{"compound": "L21 LuAu2In", "method": "r2SCAN meta-GGA", "volume of the conventional unit cell [Å³]": 323.3, "number of atoms in the cell": 16}
{"compound": "KScZr2O6", "space_group": "Imm2", "method": "SevenNet-0 (machine-learned potential)", "volume of the conventional unit cell (20 atoms) [Å³]": 267.5, "volume per atom [Å³]": 13.38}
{"compound": "PuO(AsO4)", "space_group": "C2/c", "method": "r2SCAN meta-GGA", "volume of the conventional unit cell [Å³]": 437.9, "number of atoms in the cell": 28}
{"compound": "Ta2Al", "space_group": "I41/amd", "method": "MACE-MPA-0 (machine-learned potential)", "volume of the conventional unit cell [Å³]": 409.2, "number of formula units Z": 8}